formula	space group	functional	conventional cell volume (Z = 4) [Å³]	volume per atom [Å³]
ThVB₄	Cmmm, #65	r2SCAN	264.7	11.03